Simulation summary

Sn₃O₄ (P4₂/mbc) | r²SCAN | unit cell volume: 468.4 Å³ | number of atoms in the cell: 28 | volume per atom: 16.73 Å³
GaIBr (C2/m) | PET-OMat-S+D3(BJ) (machine-learned potential) | unit cell volume (12 atoms): 448.3 Å³
CaLi₄P₂ (C2/m) | GGA-PBEsol | unit cell volume (Z = 2): 229.5 Å³
HfVSnS₆ (Cm) | rev-vdW-DF2 | unit cell volume (18 atoms): 375.1 Å³
ZrCo₆Ge₆ (P6/mmm) | GGA-PBE | unit cell volume (Z = 1): 172.9 Å³ | volume per atom: 13.30 Å³
Pb₂Si₄C₃Ge₃ (P3m1) | PET-OMAD-S (machine-learned potential) | unit cell volume (Z = 1): 218.2 Å³
MgIn₄Se₇ (C2) | HSEsol | unit cell volume (Z = 2): 674.9 Å³ | volume per atom: 28.12 Å³
Pt₂Cu₃ (C2/m) | SG4 | unit cell volume (Z = 2): 129.7 Å³ | volume per atom: 12.97 Å³